Calculated properties

r2SCAN predicts that GaInCu2O4 (P-3m1) has an rms thermal displacement of O atoms parallel to c at 298 K of 0.069 angstrom and an rms thermal displacement of O atoms normal to the c axis at 298 K of 0.082 angstrom.